Task: estimate the r²SCAN+U result for AuVF7 (space group C2/m).
Answer: conventional cell volume 242.6 Å³ and number of formula units Z 2

Q: What does MACE-MPA-0 (machine-learned potential) give for Pd5Ni (space group P-62m)?
A: The unit cell volume (Z = 1) is 89.15 Å³.

Task: estimate the r²SCAN result for Sr2FeTaO6 (space group Fm-3m).
Answer: cell volume V (Z = 4) 504.7 Å³ and volume per atom 12.62 Å³

Task: estimate the r²SCAN result for InAlGa2As2Sb2 (space group Cm).
Answer: volume of the unit cell 435.4 Å³ and number of atoms in the cell 16